First-principles data

r2SCAN gives MoB/Ge(110) an interfacial energy per unit area (γ_int) of 1.78 J/m². r2SCAN predicts that Cu₂As/ZnO(0001̄) has an interfacial energy per unit area (γ_int) of 0.87 J/m². r2SCAN gives TiAl on H-terminated diamond(110) an interfacial energy per unit area (γ_int) of 0.84 J/m². r2SCAN gives ScCo₂/3C-SiC(001) an interfacial energy per unit area (γ_int) of 1.59 J/m². r2SCAN predicts that WSi₂/BeTe(001) has an interfacial energy per unit area (γ_int) of 2.45 J/m². r2SCAN gives Re/Si(110) an interfacial energy per unit area (γ_int) of 0.94 J/m². r2SCAN gives Pd₅B₂/AlGaSb₂(001) an interfacial energy per unit area (γ_int) of -0.02 J/m². r2SCAN predicts that PtSn4 on CdZnTe2(001) has an interfacial energy per unit area (γ_int) of 0.46 J/m². r2SCAN predicts that HfNi₂Si₂/AlGaN₂(0001̄) has an interfacial energy per unit area (γ_int) of 0.52 J/m². r2SCAN predicts that Tm on BeTe(110) has an interfacial energy per unit area (γ_int) of -2.35 J/m². r2SCAN gives TaAl₃/c-BN(110) an interfacial energy per unit area (γ_int) of 3.44 J/m². r2SCAN gives PtSi/Si(001), with Ir segregated at the interface an interfacial energy per unit area (γ_int) of 0.51 J/m². r2SCAN gives VGe₂/SiGe(001) an interfacial energy per unit area (γ_int) of 1.11 J/m². r2SCAN predicts that Ru₂Si/AlGaSb₂(001) has an interfacial energy per unit area (γ_int) of 1.00 J/m². r2SCAN predicts that La2Sb on ZnO(10-10) has an interfacial energy per unit area (γ_int) of -3.02 J/m². r2SCAN gives V/β-Ga₂O₃(010) an interfacial energy per unit area (γ_int) of -1.19 J/m².